At the vdW-DF2 level, AuCu3-type Bi3La shows a cell volume (4 atoms) of 144.8 Å³. According to PBE, barium iron tantalate in P4/mmm has a cell volume (10 atoms) of 137.4 Å³. According to r²SCAN, LiBaSb in P63/mmc has a cell volume of 192.8 Å³ and a number of atoms in the cell of 6. According to SevenNet-0 (machine-learned potential), RuCrW2N4 in P3m1 has a cell volume (Z = 1) of 82.24 Å³. According to r²SCAN, SrNa2SiS3Se in Cm has a cell volume of 370.0 Å³, a number of formula units Z of 2 and a volume per atom of 23.12 Å³. At the r2SCAN+rVV10 level, CuLa3O5 in P21/m shows a cell volume of 309.6 Å³ and a number of atoms in the cell of 18. At the LDA level, InPdCa2 in P4/mmm shows a cell volume of 91.61 Å³ and a number of formula units Z of 1. According to PBE+D3(BJ), cadmium monoxide in F-43m has a cell volume (8 atoms) of 133.6 Å³ and a volume per atom of 16.70 Å³. According to TM, wurtzite indium monoantimonide has a cell volume of 137.6 Å³ and a number of formula units Z of 2. According to rev-vdW-DF2, Mo2Nb2CO3 in P3m1 has a cell volume of 88.58 Å³, a number of formula units Z of 1 and a volume per atom of 11.07 Å³. According to PBE+D3(BJ), MoWSe2Te2 in P3m1 has a cell volume of 131.2 Å³, a number of formula units Z of 1 and a volume per atom of 21.86 Å³. At the r²SCAN level, cubic titanium(IV) oxide in Fm-3m shows a cell volume of 110.2 Å³ and a number of atoms in the cell of 12. At the PBE level, ordered Rb0.5Na0.5BiO2 in C2 shows a cell volume (16 atoms) of 345.8 Å³. According to PET-MAD-S 1.6+D3(BJ) (machine-learned potential), GaInY2N4 in Amm2 has a cell volume of 249.6 Å³ and a number of formula units Z of 2. At the r²SCAN level, Rh6Ni5Cr in Cmmm shows a cell volume of 301.2 Å³ and a number of atoms in the cell of 24. According to r²SCAN, TaV2Rh in P42/mmc has a cell volume (Z = 2) of 117.8 Å³.